We ran r2SCAN meta-GGA on Co3Pd5 [P4/mmm] and found that its unit cell volume is 109.0 Å³ and its number of formula units Z is 1.
When Li5PaO5 [C2/m] is calculated with r2SCAN meta-GGA, the unit cell volume is 252.6 Å³ and the number of atoms in the cell is 22.
We ran HSE06 hybrid DFT on CaAuP [P63/mmc] and found that its unit cell volume is 125.2 Å³ and its number of formula units Z is 2.
We ran r²SCAN+U on Ag3CuF7 [Cc] and found that its unit cell volume is 603.7 Å³ and its number of atoms in the cell is 44.
We ran PBE+D3(BJ) on YTaBr8 [P2] and found that its unit cell volume is 325.3 Å³, its number of formula units Z is 1 and its volume per atom is 32.53 Å³.
When ordered In0.75Ga0.25P [P-43m] is calculated with PET-OMat-S (machine-learned potential), the unit cell volume (8 atoms) is 199.7 Å³.
When CdBiS2Br [C2/m] is calculated with MACE-MPA-0 (machine-learned potential), the unit cell volume (Z = 4) is 526.6 Å³.
When ordered Cu2Zn0.5Hg0.5SnSe3Te [Cm] is calculated with GGA-PBEsol, the unit cell volume (32 atoms) is 791.8 Å³.